Ba2SrCa (Pmmm); r²SCAN; product of resistivity and electron mean free path along the least favourable axis 51.8 ×10⁻¹⁶ Ω m²; degree of transport spin polarisation 6 %
intermetallic Zr₄Rh (I4/m, no. 87); r²SCAN; product of resistivity and electron mean free path along the least favourable axis 14.3 ×10⁻¹⁶ Ω m²
lanthanum nickel iridium germanide (La₂NiIr₄Ge₃) (P-4m2, no. 115); r²SCAN; product of resistivity and electron mean free path along the least favourable axis 137 ×10⁻¹⁶ Ω m²
Ni6InAl (P4/mmm); r²SCAN; product of resistivity and electron mean free path along the least favourable axis 13.6 ×10⁻¹⁶ Ω m²; degree of transport spin polarisation 11 %
Cr4Mn2Al3C3 (C2/c); r²SCAN; product of resistivity and electron mean free path along the least favourable axis 147 ×10⁻¹⁶ Ω m²
scandium hafnium nickel germanide (ScHf₂Ni₄Ge₄) (Immm, no. 71); r²SCAN; product of resistivity and electron mean free path along the least favourable axis 30.2 ×10⁻¹⁶ Ω m²
intermetallic Zr₃Rh₄In (Pmma, no. 51); r²SCAN; product of resistivity and electron mean free path along the least favourable axis 26.9 ×10⁻¹⁶ Ω m²
intermetallic IrIn (C2/m, no. 12); r²SCAN; product of resistivity and electron mean free path along the least favourable axis 42.6 ×10⁻¹⁶ Ω m²